compound; space group; case; method; remark; result
CuAu-type InGaP₂; -; phosphorus monovacancy; r2SCAN with HSE06 band edges; -; "(1+/0) CTL above the VBM 1.13 eV; (1+/0) CTL below the CBM 0.63 eV"
monoclinic gallium(III) oxide; -; oxygen-site sulfur next to the hydrogen interstitial; HSE06; at or just beyond a band edge in HSE06; "(1+/1-) CTL above the VBM 4.54 eV; (1+/1-) CTL below the CBM -0.36 eV"
tetragonal SrTiN₂; P4/nmm; titanium self-interstitial; HSE06; further charges may be stable; "(4+/3+) CTL above the VBM 1.85 eV; (4+/3+) CTL below the CBM 0.11 eV; (3+/2+) CTL above the VBM 1.89 eV; (3+/2+) CTL below the CBM 0.06 eV; (2+/1+) CTL above the VBM 1.93 eV; (2+/1+) CTL below the CBM 0.03 eV"
monoclinic Cd₂ZnTe₃; Cc; hydrogen interstitial; r2SCAN+rVV10 with HSE06 band edges; -; "(1+/1-) CTL above the VBM 0.99 eV; (1+/1-) CTL below the CBM 0.77 eV"